DFT results

According to r2SCAN, Cr<sub>3</sub>N<sub>8</sub>Sr<sub>8</sub> in C2/m has a formation energy relative to the convex hull of 58 meV per atom, a cohesive energy per atom of 4.23 eV atom⁻¹ and a calculated density of 4.39 g/cm^3.